[r²SCAN+rVV10 and r²SCAN] NaBaP (P-62m): α_e = 1.09, polaronic binding energy of a conduction electron = 34 meV, polaron-renormalized electron effective mass = 0.49 m_0, hole Fröhlich parameter α_h = 1.14, binding energy of the hole polaron = 36 meV, polaron mass for holes = 0.50 m_0
[r²SCAN+rVV10 and r²SCAN] NaSnN (P6₃mc): α_e = 0.398, polaronic binding energy of a conduction electron = 22 meV, polaron-renormalized electron effective mass = 0.24 m_0, ⟨ħω_LO⟩ = 56 meV
[r²SCAN+rVV10 and r²SCAN] Cu₂CrS₄ (P4̄2m): α_e = 0.260, polaronic binding energy of a conduction electron = 10 meV, polaron-renormalized electron effective mass = 2.3 m_0, hole Fröhlich parameter α_h = 0.198, binding energy of the hole polaron = 7.4 meV, polaron mass for holes = 0.84 m_0
[DFT (r2SCAN)] Bi4MgO8 (P-1): α_e = 2.12, polaronic binding energy of a conduction electron = 102 meV, polaron-renormalized electron effective mass = 1.2 m_0, hole Fröhlich parameter α_h = 2.75, binding energy of the hole polaron = 134 meV, polaron mass for holes = 2.5 m_0
[r²SCAN+rVV10 and r²SCAN] Ba2Sr2P2O (I4/mmm): α_e = 1.34, polaronic binding energy of a conduction electron = 41 meV, polaron-renormalized electron effective mass = 0.35 m_0, hole Fröhlich parameter α_h = 1.65, binding energy of the hole polaron = 51 meV, polaron mass for holes = 0.58 m_0
[r²SCAN+U] CoAl₃O₆ (R3): α_e = 3.51, polaronic binding energy of a conduction electron = 363 meV, polaron-renormalized electron effective mass = 9.1 m_0, ⟨ħω_LO⟩ = 98 meV
[DFT (r2SCAN)] K₂Zn₃O₄ (C2/c): α_e = 1.78, polaronic binding energy of a conduction electron = 91 meV, polaron-renormalized electron effective mass = 0.46 m_0, hole Fröhlich parameter α_h = 4.78, binding energy of the hole polaron = 256 meV, polaron mass for holes = 9.2 m_0
[DFT (r2SCAN)] HgBeSe₂ (Pna2₁): α_e = 0.634, polaronic binding energy of a conduction electron = 13 meV, polaron-renormalized electron effective mass = 0.17 m_0, hole Fröhlich parameter α_h = 1.30, binding energy of the hole polaron = 27 meV, ⟨ħω_LO⟩ = 20 meV
[DFT (r2SCAN)] La₃(BO₃)S₃ (P1̄): α_e = 2.33, polaronic binding energy of a conduction electron = 102 meV, hole Fröhlich parameter α_h = 2.52, binding energy of the hole polaron = 110 meV, ⟨ħω_LO⟩ = 42 meV
[DFT (r2SCAN)] YSc₃(BO₃)₄ (P1̄): α_e = 4.03, polaronic binding energy of a conduction electron = 315 meV, polaron-renormalized electron effective mass = 4.6 m_0, ⟨ħω_LO⟩ = 74 meV
[DFT (r2SCAN)] Zr3TiO8 (I-42m): α_e = 4.64, polaronic binding energy of a conduction electron = 346 meV, hole Fröhlich parameter α_h = 3.31, binding energy of the hole polaron = 240 meV, polaron mass for holes = 4.0 m_0, ⟨ħω_LO⟩ = 69 meV
[r²SCAN+rVV10 and r²SCAN] SrS3 (Aea2): α_e = 3.07, polaronic binding energy of a conduction electron = 53 meV, polaron-renormalized electron effective mass = 1.7 m_0, hole Fröhlich parameter α_h = 2.60, binding energy of the hole polaron = 46 meV, polaron mass for holes = 1.2 m_0
[DFT (r2SCAN)] BiScO3 (C2/c): α_e = 1.97, polaronic binding energy of a conduction electron = 111 meV, polaron-renormalized electron effective mass = 0.79 m_0, hole Fröhlich parameter α_h = 4.19, binding energy of the hole polaron = 242 meV, ⟨ħω_LO⟩ = 55 meV
[DFT (r2SCAN)] scandium molybdate (Pbcn): α_e = 3.80, polaronic binding energy of a conduction electron = 287 meV, hole Fröhlich parameter α_h = 7.13, ⟨ħω_LO⟩ = 72 meV
[r²SCAN+rVV10 and r²SCAN] Sb₂Te₂Se (R3m): α_e = 0.254, polaronic binding energy of a conduction electron = 4.1 meV, polaron-renormalized electron effective mass = 0.12 m_0, hole Fröhlich parameter α_h = 0.373, binding energy of the hole polaron = 6.1 meV, polaron mass for holes = 0.28 m_0
[DFT (r2SCAN)] BGO (bismuth germanate): α_e = 4.99, polaronic binding energy of a conduction electron = 288 meV, hole Fröhlich parameter α_h = 4.44, binding energy of the hole polaron = 254 meV, polaron mass for holes = 7.1 m_0, ⟨ħω_LO⟩ = 54 meV